Simulation summary

HSE06 run on orthorhombic BaAg2HfSe4 in I222, no. 23 finished: cell volume = 459.1 Å³, number of atoms in the cell = 16
r2SCAN+rVV10 run on ZnAlSbTe in Pmn21 finished: cell volume (8 atoms) = 229.1 Å³
PBEsol run on tetragonal TaPt6Sn in P4/mmm, no. 123 finished: conventional cell volume = 126.4 Å³, number of formula units Z = 1
PBEsol run on Ca8Li6AlCd in Cmmm finished: unit cell volume = 919.6 Å³, number of formula units Z = 2, volume per atom = 28.74 Å³
rSCAN run on monoclinic Ta3BiN4O4 in Cm, no. 8 finished: cell volume = 340.6 Å³, number of atoms in the cell = 24
LDA run on tetragonal Cr2NiGe in P4/mmm, no. 123 finished: cell volume V = 44.88 Å³, number of formula units Z = 1
PBEsol run on Ag2ZnGeSe2Te2 in C2 finished: volume of the conventional unit cell (Z = 2) = 428.7 Å³
r²SCAN run on Cs4Cu2Cd5S8 in Pban finished: cell volume V (38 atoms) = 1083 Å³